Simulation summary

Calculations on ThAgSn (space group P63/mmc) with r2SCAN meta-GGA yield a mean Bader effective charge QB of Th of 1.54 e, a mean Bader effective charge QB of Ag of -0.68 e and a mean Bader effective charge QB of Sn of -0.86 e. With r2SCAN meta-GGA, we obtain for Y₅Ag₂ (space group #15) a shortest Y–Ag bond length of 2.88 angstrom. Calculations on La₄YAg₅ (space group #123) with r2SCAN meta-GGA yield a 11 component of the elastic stiffness tensor in Voigt notation of 74.2 GPa, a 12 component of the elastic stiffness tensor in Voigt notation of 46.1 GPa, a 13 component of the elastic stiffness tensor in Voigt notation of 49.2 GPa, a 33 component of the elastic stiffness tensor in Voigt notation of 81.1 GPa, a 44 component of the elastic stiffness tensor in Voigt notation of 23.1 GPa and a 66 component of the elastic stiffness tensor in Voigt notation of 25.5 GPa. With r2SCAN meta-GGA, we obtain for Sr₃Mg₂Au₃Sn (space group #38) a real permittivity ε′ at 633 nm of -7.2 and a dielectric loss factor ε″ at 633 nm wavelength of 15. With r2SCAN meta-GGA, we obtain for Ca2Ir2InAl3 (space group Cm) a N(EF) with SOC of 0.46 per eV per atom. With rev-vdW-DF2, we obtain for NaMgAt3 (space group P63/mmc) (at 3 GPa) an average volume per atom of 36.1 Å³ per atom. Calculations on KLiPaS₃ (space group #63) with r2SCAN meta-GGA yield an effective mass of electrons of 7.80 m_0. With r2SCAN+rVV10 shifted to the HSE06 gap, we obtain for CsAuPo (space group #51) an a-axis refractive index at 589 nm of 4.06, a refractive index along the b axis at 589 nm of 2.28 and a refractive index at 589 nm for light polarized along c of 3.80. With MACE-MPA-0 (machine-learned potential), we obtain for K₂TlInBr₄ (space group #10) a ΔHf of -1.40 eV per atom. With RPBE, we obtain for SrIr4Ge6 (space group I-42m) a H adsorption energy (RPBE) of -0.63 eV, a RPBE-calculated adsorption energy E_ads for CO of -1.958 eV and a RPBE ΔΔE_ads (H − CO) of 1.33 eV. Calculations on cubic Laves phase NbCr₂ (at 300 K) with r2SCAN meta-GGA yield a size of cubic forces relative to harmonic forces in per cent for classical thermal motion of 9, a percent 4-phonon contribution to τ⁻¹ of heat-carrying phonons of 4 and a percentage contribution of tunneling to thermal conductivity of 1. With r2SCAN meta-GGA, we obtain for AgCuIn (space group #107) (-1.5% biaxial strain in the (100) plane) a density of states within about 0.2 eV of the Fermi energy of 0.237 states/eV per atom, a mean Fermi speed of 12.30 10⁵ m/s, a strain energy per atom of 0.495 meV atom⁻¹ and a mean in-plane normal stress in the tension-positive convention of 0.059 GPa. Calculations on Sc₈GeAs₃Se₄ (space group #166) with r2SCAN meta-GGA yield a shortest Sc–Ge bond length of 2.67 angstrom, a shortest Sc–As bond length of 2.69 angstrom and a shortest Sc–Se bond length of 2.79 angstrom. Calculations on the I vacancy in DyBi₂O₄I (space group #123) (in the growth that favours it most) with r2SCAN with HSE06 band edges yield a defect formation energy of the +1 charge state for EF at the valence band edge of -1.82 eV and a defect formation energy of the 0 charge state for EF at the valence band edge of 0.35 eV. Calculations on La₂Sc₂Sn₂O (space group #139) with r2SCAN meta-GGA yield a logarithmic derivative of the magnetic moment with respect to volume of 0.25 and an inverse volume compressibility of 74.9 GPa. With r2SCAN meta-GGA, we obtain for Ca₂MgPd₄Ge₃ (space group #115) a dip position in the reflection spectrum of 400 nm and a reflectivity at the dip wavelength of 33 %. Calculations on a film of Li₂S(111) (Fm-3m) on Si(111) (Fd-3m) with r2SCAN+rVV10 yield a shortest film–substrate distance of 2.94 angstrom. Calculations on CaCrPa₂O₈ (space group #65) with r2SCAN meta-GGA yield a ΔHf of -3.25 eV per atom. With Boltzmann equation in r2SCAN, we obtain for ZrV(BO3)2 (space group R-3) (temperature: 300) (remark: without scattering by spins) an average lattice thermal conductivity at 300 K from the Boltzmann transport equation with r2SCAN of 11.33 W/m·K, a lowest directional κL at 300 K (r2SCAN, phonon BTE) of 9.71 W/m·K and a lattice thermal conductivity anisotropy ratio κ_max/κ_min at 300 K (BTE, r2SCAN) of 1.25. Calculations on Cr8Mn (space group I4/mmm) with r2SCAN meta-GGA yield an average volume per atom of 13.1 Å³ per atom. Calculations on the Rb₂SnCl₆(111) (Fm-3m)/ThO₂(111) (Fm-3m) heterojunction with r2SCAN+rVV10 with HSE06 band edges yield a valence band step from ThO₂ to Rb₂SnCl₆ of -1.29 eV and a conduction band step from ThO₂ to Rb₂SnCl₆ of -3.54 eV. With r2SCAN+rVV10, we obtain for Sr₂CuAl (space group #160) a ρ × λ (worst axis) of 24.8 ×10⁻¹⁶ Ω m² and a spin polarisation of the current of 21 %. With r2SCAN meta-GGA, we obtain for SrCaAu₄Zn₂ (space group #166) an unscreened Drude ħω_p of 6.09 eV, a minimum Drude plasma frequency over polarization directions of 3.47 eV, a position of the lowest plasmon resonance of 7.95 eV, a LSPR quality factor −ε′/ε″ (λ = 633 nm) of 1.3, a percentage of solar radiation absorbed by an opaque slab of 30 % and a T_lum (film thickness 10 nm) of 43 %. Calculations on C12H10Cl2N2O4Pd (space group P-1) with r2SCAN+rVV10 shifted to the HSE06 gap yield a refractive index in the long-wavelength limit of 1.86, an electronic dielectric constant of 3.46, a n(589 nm) of 1.92, an optical birefringence (λ → ∞) of 0.379, a refractive-index anisotropy at 589 nm of 0.439 and an Abbe value of 17.